Computed values

With r²SCAN+rVV10, we obtain for amorphous silicon aluminum boron strontium oxynitride (Si0.58Al0.15B0.14Sr0.13O0.562N0.776) (remark: a learned potential made the glass) an electronic dielectric constant of 3.29 and an ε(0) of 8.50.
Calculations on trigonal CaTiTeO6 (P312) with GW (G0W0 from r²SCAN) yield a calculated E_gap of 4.98 eV.
Calculations on rhombohedral Sr3SbO6 (R-3) with r2SCAN yield a mean combined spin moment of each O atom and the polarization it induces of 0.17 μB.
Calculations on ZrAgAl2 (P4/mmm) with PBEsol yield a stiffness matrix element C13 of 82.98 GPa, a stiffness matrix element C33 of 169.6 GPa, a stiffness matrix element C44 of 79.68 GPa, a VRH Poisson's ratio of 0.263, a speed of sound (longitudinal, polycrystalline) of 5.758 km s⁻¹ and a transverse acoustic velocity vT in polycrystalline form of 3.263 km s⁻¹.
With r²SCAN+rVV10 and r²SCAN, we obtain for beta-dipotassium ditelluride a strongest IR peak position of 132 cm-1, an IR intensity of the most intense mode of 90.6 km/mol, a ΣI_IR of 224 km/mol and a largest ωLO among the polar modes of 149 cm-1.
Calculations on tetragonal Ba2Mg4GaSi3 (P-4m2) with r2SCAN yield a magnitude of the Ga quadrupole coupling constant of 53.7 MHz and a highest NQR transition frequency for Ga of 26.9 MHz.
With r²SCAN+rVV10, we obtain for a (100)-oriented cubic NaBiTe2 surface (Fd-3m) a surface energy σ of 0.34 J m-2.
With r2SCAN, we obtain for a random substitutional alloy of In1.25Sc0.75O3 (Ia-3) a formation energy per atom of -2.58 eV/atom.
With r2SCAN, we obtain for trigonal RbSrGaF6 (P312) an electron effective mass of 0.60 m0.
With r2SCAN, we obtain for cubic MnRh5Se8 (F-43m) a Pugh ratio (K/G) of 2.72, a speed of sound (longitudinal) of 4.45 km s⁻¹, a transverse sound velocity of 2.21 km s⁻¹, a vm of 2.48 km s⁻¹, a θ_Debye of 271 K and a lower limit of lattice thermal conductivity of 0.66 W m⁻¹ K⁻¹.
With r2SCAN, we obtain for Sc3InB4 (Pmmm) a ħω_p of 3.99 eV, a √⟨v_F²⟩ of 4.59 ×10⁵ m/s, an interconnect figure of merit ρλ of 15.7 ×10⁻¹⁶ Ω m², a minimum plasma frequency of 3.39 eV, a plasma frequency along the direction where it is highest of 4.82 eV and a ρ × λ (best axis) of 10.4 ×10⁻¹⁶ Ω m².
Calculations on tetragonal Ba5PtSe4 (I4/mmm) with r²SCAN+rVV10 yield a V/N of 35.3 Å³/atom.
With r²SCAN+rVV10, we obtain for rhombohedral BaEuPBr (R3m) a mean imaginary dielectric constant ε₂ due to interband transitions at wavelengths of 800 to 2500 nm of 2.7.
Calculations on trigonal Ac2AsH2I (P-3m1) with r2SCAN yield an EFG Vzz (Ac) of 24.2 ×10²¹ V/m², an Ac-site field-gradient asymmetry parameter of 0.00, an EFG Vzz (As) of 0.49 ×10²¹ V/m², an As-site field-gradient asymmetry parameter of 0.00, a magnitude of the As quadrupole coupling constant of 3.70 MHz and a highest NQR transition frequency for As of 1.85 MHz.
With HSE06, we obtain for monoclinic Rb3Ba2NpS6 (C2/m) a calculated min. direct gap of 1.88 eV.
With HSE12s, we obtain for PdPb2 (I4/mcm) a lowest zone-center optical phonon frequency (negative if imaginary) of 53.22 cm-1.